compound & symmetry & method & result \\
\hline
monoclinic Sc$_4$GaPSe$_2$ & P2/m & DFT (r2SCAN) & energy above hull 71 meV/atom; cohesive energy 4.93 eV/atom; states at Fermi level 0.24 per eV per atom; unenhanced Sommerfeld coefficient 4.48 mJ/(mol K²); density 4.50 g/cm³ \\
orthorhombic Ti$_6$IrAl & Amm2 & DFT (r2SCAN) & energy above hull 61 meV/atom; cohesive energy 5.25 eV/atom; states at Fermi level 0.52 per eV per atom; unenhanced Sommerfeld coefficient 9.76 mJ/(mol K²); density 6.46 g/cm³; formation energy with spin-orbit coupling -0.396 eV/atom \\
tetragonal Y$_2$HfGe$_2$ & P4/mbm & DFT (r2SCAN) & energy above hull 118 meV/atom; cohesive energy 5.28 eV/atom; states at Fermi level 0.61 per eV per atom; unenhanced Sommerfeld coefficient 7.20 mJ/(mol K²); density 7.36 g/cm³; formation energy with spin-orbit coupling -0.807 eV/atom \\
monoclinic Pd$_5$Cu$_7$ & C2/m & DFT (r2SCAN) & energy above hull 20 meV/atom; cohesive energy 4.08 eV/atom; states at Fermi level 0.35 per eV per atom; unenhanced Sommerfeld coefficient 9.7 mJ/(mol K²); density 10.4 g/cm³ \\
tetragonal Nb$_9$WO$_{25}$ & P4/n & r2SCAN+U & energy above hull 0.0 meV/atom; states at Fermi level 0.14 per eV per atom; unenhanced Sommerfeld coefficient 11.9 mJ/(mol K²); density 4.88 g/cm³; states at Fermi level with spin-orbit coupling 0.14 per eV per atom \\
tetragonal TaIr$_2$Pd & P4/mmm & DFT (r2SCAN) & energy above hull 105 meV/atom; cohesive energy 7.13 eV/atom; states at Fermi level 0.67 per eV per atom; unenhanced Sommerfeld coefficient 6.28 mJ/(mol K²); density 18.67 g/cm³; formation energy with spin-orbit coupling -0.558 eV/atom \\
hexagonal BaMn$_3$As$_3$ & P6$_3$/m & DFT (r2SCAN) & energy above hull 108 meV/atom; cohesive energy 3.63 eV/atom; states at Fermi level 0.18 per eV per atom; unenhanced Sommerfeld coefficient 2.94 mJ/(mol K²); density 5.65 g/cm³ \\
monoclinic PuSeS & P2$_1$/c & DFT (r2SCAN) & energy above hull 4 meV/atom; cohesive energy 4.67 eV/atom; states at Fermi level 0.64 per eV per atom; unenhanced Sommerfeld coefficient 4.50 mJ/(mol K²); density 8.74 g/cm³; formation energy with spin-orbit coupling -1.730 eV/atom \\
CaZnGa3 & I-4m2 & DFT (r2SCAN) & energy above hull 0.0 meV/atom; cohesive energy 2.85 eV/atom; states at Fermi level 0.19 per eV per atom; unenhanced Sommerfeld coefficient 2.25 mJ/(mol K²); density 5.49 g/cm³ \\
orthorhombic CaY$_5$ & Amm2 & DFT (r2SCAN) & energy above hull 44 meV/atom; cohesive energy 3.74 eV/atom; states at Fermi level 0.82 per eV per atom; unenhanced Sommerfeld coefficient 11.58 mJ/(mol K²); density 3.89 g/cm³ \\
trigonal Ni$_2$SnSe$_3$ & P-3m1 & DFT (r2SCAN) & energy above hull 37 meV/atom; cohesive energy 3.71 eV/atom; states at Fermi level 0.35 per eV per atom; unenhanced Sommerfeld coefficient 4.92 mJ/(mol K²); density 6.79 g/cm³; formation energy with spin-orbit coupling -0.344 eV/atom \\
orthorhombic BaAlSn & Pnma & DFT (r2SCAN) & energy above hull 64 meV/atom; cohesive energy 3.48 eV/atom; states at Fermi level 0.25 per eV per atom; unenhanced Sommerfeld coefficient 1.77 mJ/(mol K²); density 4.89 g/cm³; formation energy with spin-orbit coupling -0.514 eV/atom \\
tetragonal BaAu$_2$ & I4$_1$/amd & DFT (r2SCAN) & energy above hull 18 meV/atom; cohesive energy 3.76 eV/atom; states at Fermi level 0.38 per eV per atom; unenhanced Sommerfeld coefficient 2.67 mJ/(mol K²); density 10.11 g/cm³; formation energy with spin-orbit coupling -0.788 eV/atom \\
tetragonal Hf$_2$Pt$_9$Cu & P4/mmm & DFT (r2SCAN) & energy above hull 3 meV/atom; cohesive energy 6.46 eV/atom; states at Fermi level 0.73 per eV per atom; unenhanced Sommerfeld coefficient 20.8 mJ/(mol K²); density 19.38 g/cm³; formation energy with spin-orbit coupling -0.791 eV/atom \\
La2PdCu3Al4 & P-4m2 & DFT (r2SCAN) & energy above hull 46 meV/atom; cohesive energy 4.32 eV/atom; states at Fermi level 0.70 per eV per atom; unenhanced Sommerfeld coefficient 16.5 mJ/(mol K²); density 5.99 g/cm³ \\
orthorhombic Ir$_3$Zn$_2$Si & Cmmm & DFT (r2SCAN) & energy above hull 0.0 meV/atom; cohesive energy 5.29 eV/atom; states at Fermi level 0.17 per eV per atom; unenhanced Sommerfeld coefficient 2.40 mJ/(mol K²); density 15.38 g/cm³; formation energy with spin-orbit coupling -0.431 eV/atom \\